amorphous Ge0.3Si0.3Se0.4 | r2SCAN+rVV10 (remark: a learned potential made the glass) | optical dielectric constant: 9.90 | static relative permittivity: 13.8